crystal & space group & method & magnetic moment per atom [μB per atom] \\
\hline
trigonal Cr$_{2}$S$_{3}$ & - & DFT-r2SCAN & 0.30 \\
Mo1 Nb1 Ti1 V1 & #216 & DFT-r2SCAN & 0.00 \\
Co2Fe5Pd & Imm2 & HISS & 2.45 \\
FrYMnTe3 & Cmcm & r²SCAN+rVV10 & 0.00 \\
Br3 C1 Ce4 I2 & #12 & r²SCAN+U & 0.00 \\
P3 W1 & #62 & DFT-r2SCAN & 0.00 \\
O5 Sc2 V1 & #1 & r²SCAN+U & 0.12 \\
V3SiC & Cmcm & DFT-r2SCAN & 0.00 \\